Simulation summary

Formula, Symmetry, Functional, RPA equilibrium volume [A^3/atom]
orthorhombic Cu2SnTh2, Cmmm, the RPA on the volume (on r2SCAN's orbitals), 22.85